DFT results

Within r²SCAN+rVV10, TlCu₂TeCl₈ [No. 2] is found to have an effective electron mass at 6° to the [111̄] direction of 0.90 m_0, an effective electron mass at 22° to the [11̄1̄] direction of 8.7 m_0 and an effective electron mass at 11° to the [101] direction of 13 m_0.
The (301) surface plane of Ba₈La [No. 139] was studied in r²SCAN, where its γ_surf equals 0.32 J/m².
The (011̄2) surface plane of Ta₅Ga₂C₃ [No. 166] was studied in r²SCAN, where its γ_surf equals 2.09 J/m².
Sr2Ir4ZnGe3 [P-4m2] was studied in r²SCAN, where its ⟨q_Bader⟩(Sr) equals 1.41 e, its ⟨q_Bader⟩(Ir) equals -1.02 e, its ⟨q_Bader⟩(Zn) equals 0.39 e and its ⟨q_Bader⟩(Ge) equals 0.30 e.
Ti₃Zn₂Al [No. 65] was studied in SOGGA, where its V/N equals 15.0 A^3/atom.
henmilite (Ca2Cu[B(OH)4]2(OH)4) [P-1] was studied in a test of r²SCAN+rVV10's magnetic order (no splitting calculated) (remark: not an altermagnet), where its average altermagnetic spin splitting (HSE06) equals 0.000 eV.
Cadmium on the zinc site (CdZn) in ordered Cd₀.₂Zn₀.₈Se [No. 160] (3a site at x = 0, y = 0, z = 0.4, growth conditions giving the lowest defect formation energy) was studied in r²SCAN with HSE06 band edges, where its formation energy with the Fermi level at midgap equals 0.05 eV.
Hole transport in NaBa₂IO₆ [No. 225] was studied in HSE06+SOC, where its S at carrier concentration 1e+18 cm⁻³ and T = 300 K equals 763 uV/K, its S at carrier concentration 1e+19 cm⁻³ and T = 300 K equals 565 uV/K, its S at carrier concentration 1e+20 cm⁻³ and T = 300 K equals 368 uV/K and its S at carrier concentration 1e+21 cm⁻³ and T = 300 K equals 178 uV/K.
Sr₂CaBiO₆ [No. 148] was studied in r²SCAN, where its 6s-projected electron count per Bi site in the occupied bands equals 0.9, its bismuth 6s band centre (filled states only, Fermi level at zero) equals -7.87 eV, its 6p-projected electron count per Bi site in the occupied bands equals 1.1, its bismuth 6p band centre (filled states only, Fermi level at zero) equals -3.31 eV, its 2p-projected electron count per O site in the occupied bands equals 5.1 and its oxygen 2p band centre (filled states only, Fermi level at zero) equals -1.28 eV.
Gd₂YMg₃Rh₂Cu [No. 38] was studied in r²SCAN, where its ΔHf equals -0.48 eV/atom.
MgCoCr₄O₈ [No. 119] was studied in r²SCAN+U, where its convex hull distance ΔE_hull equals 1 meV/atom and its crystal density equals 4.79 g/cm³.
Within HSE06+SOC, negative charge carriers (e⁻) in La₄O₄Se₂S [No. 38] is found to have a S at carrier concentration 1e+18 cm⁻³ and T = 300 K of -468 uV/K, a S at carrier concentration 1e+19 cm⁻³ and T = 300 K of -275 uV/K, a S at carrier concentration 1e+20 cm⁻³ and T = 300 K of -121 uV/K and a S at carrier concentration 1e+21 cm⁻³ and T = 300 K of -37 uV/K.
Ti₆Nb₃FeRu₂ [No. 65] was studied in DFT-LDA, where its D(E) averaged from about 0.4 eV below to about 0.4 eV above EF equals 0.892 states/eV per atom.
Fe₅Ir [No. 123] was studied in r²SCAN, where its ⟨q_Bader⟩(Fe) equals 0.18 e and its ⟨q_Bader⟩(Ir) equals -0.90 e.
Within r²SCAN+rVV10, BiRuO5 [P1] is found to have a shear modulus of elasticity of 14 GPa and a Young's modulus of elasticity of 35 GPa.
Within HSE06+SOC, negative charge carriers (e⁻) in c-silicon is found to have a (PF/τ)_max (600 K, abs(S) ≥ 100 μV/K) of 57 ×10¹⁰ W/(m K² s).
Within r²SCAN, FeB-type titanium monoboride is found to have a plasma energy ħω_p along a of 3.4 eV, an ωp (E ∥ b) of 5.9 eV and a ħω_p,c of 3.7 eV.
FeBSi [No. 12] was studied in r²SCAN, where its calculated energy band gap equals 0.00 eV.
Within HSE, the (112̄0) surface plane of Sr₂PtNiO₆ [No. 148] (slab thickness = 5.6 Å) is found to have a surface ionisation energy of 6.01 eV.
YSc₃O₆ [No. 206] (carriers: electrons) was studied in HSE, where its smallest vertical energy difference, up to 5 eV, between the electron band and the next band near the conduction band edge in HSE06 equals 0.60 eV.
Li2TeI6 [P-31m] was studied in rVV10, where its calculated energy band gap equals 1.42 eV.
Within r²SCAN, CaCuAl3 [I4mm] is found to have a Drude plasma energy ħΩ_p of 5.90 eV, a root-mean-square Fermi velocity of 8.58 ×10⁵ m/s, a ρ0λ product of 12.4 ×10⁻¹⁶ Ω m², a minimum unscreened plasma frequency of 5.86 eV, a maximum Drude plasma frequency of 5.96 eV and a product of resistivity and electron mean free path along the most favourable axis of 12.4 ×10⁻¹⁶ Ω m².
Within r²SCAN+rVV10, the cubic InAs(110)/chalcopyrite ZnSnSb₂(110) interface is found to have an interface separation energy of 1.31 J/m², a minimum atom–atom distance between film and substrate of 2.43 Å and an interface dipole of 0.0125 eV.
Cu2Fe3Nb(PO4)6 [P1] was studied in r²SCAN+U, where its 3d-projected electron count per Cu site in the occupied bands equals 9.2, its band center ε_3d − E_VBM of occupied Cu states equals -3.69 eV, its 3d-projected electron count per Fe site in the occupied bands equals 5.6, its band center ε_3d − E_VBM of occupied Fe states equals -5.68 eV, its 4d-projected electron count per Nb site in the occupied bands equals 2.5 and its band center ε_4d − E_VBM of occupied Nb states equals -5.04 eV.
LiSi2N3 [Cmc21] was studied in strained cells' stresses (r²SCAN), where its longitudinal elastic modulus (AMSET input) equals 351 GPa.
BaCu2BiSb [P4/nmm] was studied in r²SCAN+rVV10, where its C11 equals 91.7 GPa, its C12 equals 51.5 GPa, its C13 equals 46.5 GPa, its C33 equals 93.8 GPa, its C44 equals 33.1 GPa and its C66 equals 36.0 GPa.
Bi₃O₄I [No. 123] was studied in DFT-LDA, where its orientationally averaged effective hole mass (harmonic average) equals 2.748 m_0, its polycrystalline shear modulus in the Voigt-Reuss-Hill approximation equals 39.08 GPa, its Young's modulus E in the Hill approximation equals 99.68 GPa, its single-crystal elastic constant C11 equals 155.9 GPa and its single-crystal elastic constant C12 equals 85.15 GPa.
Within r²SCAN+rVV10, Fr₃TeSe [No. 174] is found to have a ΔHf of -1.16 eV/atom.
Hf₂ZrCo [No. 123] was studied in r²SCAN, where its worst-axis resistivity scaling figure of merit ρ0 × λ equals 13.5 ×10⁻¹⁶ Ω m² and its spin polarization of the current equals -14 %.
Within r²SCAN, a nitrogen-on-oxygen substitution adjacent to a tungsten-on-indium substitution (NO–WIn) in IGZO [No. 10] (ordered alloy phase) (remark: N_O–W_In(+5) is lower with its parts further apart; the host may rearrange around N_O–W_In(+5); N_O–W_In(+5) may not be converged) is found to have a metastable (+6/+5) defect level above the top of the valence band of -1.11 eV and a metastable (+5/+4) defect level above the top of the valence band of -0.40 eV.
Ca₅Si₇ [No. 189] was studied in r²SCAN, where its ratio of the two largest principal plasma energies (smaller/larger) equals 0.31, its solar-weighted absorptance of a planar surface equals 57 %, its negative of the ratio of the real to the imaginary part of the permittivity at 1064 nm equals 0.00, its spectral reflectance at 1064 nm equals 44 % and its absolute reflectance anisotropy between polarizations at 1064 nm equals 10 points.
Within HSE06+SOC, holes in CaLa2B10O19 [C2] (remark: The holes are so heavy that they may hop rather than move in bands, which the calculation assumes) is found to have a S at carrier concentration 1e+18 cm⁻³ and T = 300 K of 738 uV/K, a S at carrier concentration 1e+19 cm⁻³ and T = 300 K of 540 uV/K, a S at carrier concentration 1e+20 cm⁻³ and T = 300 K of 343 uV/K and a S at carrier concentration 1e+21 cm⁻³ and T = 300 K of 157 uV/K.